First-principles data

Calculations on orthorhombic Co₅Ta₃ (space group Cmmm) with SevenNet-0 (machine-learned potential) (remark: doubtful: it relaxed to a cell whose proportions differ from the given one's by over 8%) yield a unit-cell volume of 210.0 Å³ and a number of atoms in the cell of 16.

With r2SCAN meta-GGA, we obtain for rhombohedral Cd₇Se₅Te₂ (space group R3m) a volume of the unit cell (hexagonal axes) of 1287 Å³ and a number of atoms in the cell of 42.

Calculations on cubic BaAsO₃ (space group Fm3̄m) with r2SCAN meta-GGA yield a cell volume (Z = 8) of 522.7 Å³.

With r2SCAN+U, we obtain for orthorhombic Fe₃NiLi₂F₁₂ (space group Cmm2) a volume of the conventional unit cell (Z = 2) of 397.8 Å³ and a volume per atom of 11.05 Å³.

With PET-OMat-S (machine-learned potential), we obtain for Fe4Ga3 (space group I4/mmm) a volume of the unit cell (14 atoms) of 181.5 Å³.

With MS-B86bl, we obtain for L12 Pt₃Zr (space group Pm3̄m) a conventional cell volume (4 atoms) of 64.09 Å³.

With r2SCAN+U, we obtain for Fe2Rh2O5F3 (space group Amm2) a unit cell volume of 261.8 Å³, a number of atoms in the cell of 24 and a volume per atom of 10.91 Å³.

Calculations on HfWO5 (space group I4mm) with DFT (PBE) yield a volume of the unit cell (14 atoms) of 274.1 Å³.

With EAM (force field), we obtain for Fe2PdNi9 (space group Cmmm) a unit cell volume (Z = 2) of 273.3 Å³.

Calculations on monoclinic SnCrK₂Br₆ (space group P2₁/c) with r2SCAN+U+rVV10 yield a cell volume of 617.4 Å³ and a number of formula units Z of 2.

Calculations on tetragonal In₄PAs₃ (space group P4̄m2) with DFT (PBEsol) yield a volume of the unit cell of 219.9 Å³ and a number of atoms in the cell of 8.

With PBE+U, we obtain for orthorhombic Co₁₀LaGd (space group Pmmm) a cell volume of 170.8 Å³ and a number of formula units Z of 1.

Calculations on MgHgO2 (space group R-3m) with HSE06 hybrid DFT yield a volume of the unit cell (hexagonal axes) of 161.0 Å³, a number of formula units Z of 3 and a volume per atom of 13.42 Å³.

With r2SCAN+rVV10, we obtain for orthorhombic potassium ditelluride (K₂Te₂) (space group Pbam) a conventional cell volume of 277.4 Å³, a number of formula units Z of 2 and a volume per atom of 34.68 Å³.

Calculations on LuAg2 (space group I4/mmm) with HSEsol yield a cell volume of 118.6 Å³ and a number of atoms in the cell of 6.

With DFT (PBEsol), we obtain for AgYO2 (space group P63/mmc) a volume of the conventional unit cell (8 atoms) of 110.2 Å³.